Simulation summary

Na5InF8 (I-4) was studied in PBEsol+D3(BJ), where its unit-cell volume (28 atoms) equals 319.0 Å³.